First-principles data

Compound & Space group & System & Method & Result \\
\hline
A15 V$_{3}$Pd & Pm$\bar{3}$n & - & PET-OMAD-S (machine-learned potential) & lowest zone-centre optic mode frequency (negative when imaginary) 130.2 1/cm; average linear CTE at 300 K 7.722 ppm/K; mode-averaged Grüneisen parameter at T = 300 K 1.677; C$_{p}$ at 300 K 93.48 J/(mol K); S_298.15 113.28 J/(mol K) \\
La$_{2}$O$_{2}$Te & I4/mmm & - & DFT-r2SCAN & lowest zone-centre optic mode frequency (negative when imaginary) 72.69 1/cm; average linear CTE at 300 K 11.51 ppm/K; in-plane (⊥ c) coefficient of linear thermal expansion at 300 K 11.68 ppm/K; linear expansion coefficient α$_{∥c}$ at 300 K 11.15 ppm/K; mode-averaged Grüneisen parameter at T = 300 K 1.499; C$_{p}$ at 300 K 112.95 J/(mol K) \\
scheelite ZrGeO$_{4}$ & - & at 15 GPa & PET-OMAD-S (machine-learned potential) & lowest zone-centre optic mode frequency (negative when imaginary) 161.8 1/cm; average linear CTE at 300 K 2.911 ppm/K; mode-averaged Grüneisen parameter at T = 300 K 0.833; C$_{p}$ at 300 K 104.64 J/(mol K); S_298.15 90.96 J/(mol K) \\
Y$_{2}$ZrN$_{3}$ & I4/mmm & - & PET-OMAD-S (machine-learned potential) & lowest zone-centre optic mode frequency (negative when imaginary) 167.6 1/cm; average linear CTE at 300 K 7.015 ppm/K; mode-averaged Grüneisen parameter at T = 300 K 1.668; C$_{p}$ at 300 K 122.04 J/(mol K); S_298.15 118.62 J/(mol K) \\
V2In & I4/mmm & - & DFT-r2SCAN & lowest zone-centre optic mode frequency (negative when imaginary) 163.8 1/cm; average linear CTE at 300 K 8.562 ppm/K; mode-averaged Grüneisen parameter at T = 300 K 1.504; C$_{p}$ at 300 K 71.46 J/(mol K); S_298.15 88.44 J/(mol K) \\
Mg$_{3}$S$_{2}$Se & Immm & - & DFT-PBEsol & lowest zone-centre optic mode frequency (negative when imaginary) 120.6 1/cm; average linear CTE at 300 K 15.66 ppm/K; mode-averaged Grüneisen parameter at T = 300 K 1.671; C$_{p}$ at 300 K 140.58 J/(mol K); S_298.15 168.90 J/(mol K) \\
AuAgSn & F$\bar{4}$3m & - & PET-OMAD-S (machine-learned potential) & lowest zone-centre optic mode frequency (negative when imaginary) 108.9 1/cm; average linear CTE at 300 K 17.29 ppm/K; mode-averaged Grüneisen parameter at T = 300 K 2.383; C$_{p}$ at 300 K 75.99 J/(mol K); S_298.15 147.69 J/(mol K) \\
cubic MgO$_{2}$ & - & - & PET-OMAD-S (machine-learned potential) & lowest zone-centre optic mode frequency (negative when imaginary) 217.6 1/cm; average linear CTE at 300 K 8.711 ppm/K; mode-averaged Grüneisen parameter at T = 300 K 1.089; C$_{p}$ at 300 K 54.72 J/(mol K); S_298.15 43.35 J/(mol K) \\
BaScCuTe$_{3}$ & Cmcm & - & DFT-PBEsol & lowest zone-centre optic mode frequency (negative when imaginary) 40.51 1/cm; average linear CTE at 300 K 16.33 ppm/K; mode-averaged Grüneisen parameter at T = 300 K 1.493; C$_{p}$ at 300 K 148.68 J/(mol K); S_298.15 263.10 J/(mol K) \\
SiSn & I212121 & - & DFT-r2SCAN & lowest zone-centre optic mode frequency (negative when imaginary) 65.77 1/cm; average linear CTE at 300 K 4.293 ppm/K; mode-averaged Grüneisen parameter at T = 300 K 0.598; C$_{p}$ at 300 K 44.68 J/(mol K); S_298.15 61.40 J/(mol K) \\
B$_{2}$PBi & R3m & - & PET-OMAD-S (machine-learned potential) & lowest zone-centre optic mode frequency (negative when imaginary) 114.0 1/cm; average linear CTE at 300 K 4.839 ppm/K; in-plane (⊥ c) coefficient of linear thermal expansion at 300 K 5.443 ppm/K; linear expansion coefficient α$_{∥c}$ at 300 K 3.632 ppm/K; mode-averaged Grüneisen parameter at T = 300 K 0.867; C$_{p}$ at 300 K 73.08 J/(mol K) \\
In3AsSb2 & P3m1 & - & DFT-r2SCAN & lowest zone-centre optic mode frequency (negative when imaginary) 32.31 1/cm; average linear CTE at 300 K 6.069 ppm/K; mode-averaged Grüneisen parameter at T = 300 K 0.711; C$_{p}$ at 300 K 145.08 J/(mol K); S_298.15 251.70 J/(mol K) \\